| Compound | Symmetry | Functional | Formation energy [eV per atom] |
|---|---|---|---|
| Co17Ni12 | I-43m | r2SCAN | 0.08 |
| Zn<sub>2</sub>SnSiN<sub>4</sub> | No. 82 | r2SCAN | -0.50 |
| BeCaO<sub>2</sub> | No. 122 | r2SCAN | -2.94 |
| PbHg<sub>2</sub>ZnTeS<sub>3</sub> | No. 25 | PBEsol | -0.31 |